Compound  Symmetry  Theory  Remark  Total moment μ_tot [μB per formula unit]
SnCdTl₂S₄  I-42m  r²SCAN+rVV10  -  0.00
Zr₅Te₄  I4/m  DFT (r2SCAN)  -  0.00
ZnNi₉Sb₂  P4/mmm  hybrid DFT (HSE06)  -  2.97
TaPb₂FeO₆  Pmna  DFT (PBEsol)  not the ground state  3.92
B19 TiAu  Pmma  r²SCAN+rVV10  -  0.00
Ni₄CaO₆  Cmcm  r²SCAN+U  -  6.00
SnVSe₄  P3m1  PBE+D3(BJ)  another spin order may be lower  1.09
MgTlCl₃  Pnma  r²SCAN+rVV10  -  0.00
calcite (CaCO₃)  -  hybrid DFT (HSE06)  -  0.00
RuCuLi₂F₈  Cmmm  r²SCAN+U  -  0.00
MoPb₂O₅  P4mm  DFT (r2SCAN)  -  0.00
Eu₂O₆S  C2/c  DFT (r2SCAN)  the magnetic order is undecided  12.00
Tl₃BO₃  P6₃/m  r²SCAN+rVV10  -  0.00
Cu₂Nb  Fd-3m  DFT (LDA)  -  0.00
Nb₄BeCu₈Y₃Sr₈O₃₂  P1  r²SCAN+U  the magnetic order is undecided  1.00
Ni₂LaGe₂  I4/mmm  DFT (r2SCAN)  -  0.00